First-principles data

tetragonal BaAg2AlTe4 (I-42m) | r2SCAN+rVV10 | hull distance: 52 meV atom⁻¹ | E_coh per atom: 3.51 eV/atom | DOS at E_F: 0.40 per eV per atom | bare Sommerfeld coefficient: 7.60 mJ/(mol K²) | D_calc: 5.92 g/cm^3 | DFT+SOC formation energy: -0.711 eV/atom
monoclinic Y4Ge5Si2 (P2/m) | r²SCAN | hull distance: 22 meV atom⁻¹ | E_coh per atom: 4.83 eV/atom | DOS at E_F: 0.28 per eV per atom | bare Sommerfeld coefficient: 7.3 mJ/(mol K²) | D_calc: 5.61 g/cm^3
monoclinic CaPm3Mn4O12 (Pm) | r2SCAN+U | hull distance: 0.0 meV atom⁻¹ | DOS at E_F: 0.10 per eV per atom | bare Sommerfeld coefficient: 4.6 mJ/(mol K²) | D_calc: 6.46 g/cm^3 | total magnetization excluding 4f moments: 15.00 μB per formula unit
orthorhombic LaAuZn2Si (Imm2) | r²SCAN | hull distance: 20 meV atom⁻¹ | E_coh per atom: 3.59 eV/atom | DOS at E_F: 0.34 per eV per atom | bare Sommerfeld coefficient: 3.95 mJ/(mol K²) | D_calc: 8.48 g/cm^3 | DFT+SOC formation energy: -0.613 eV/atom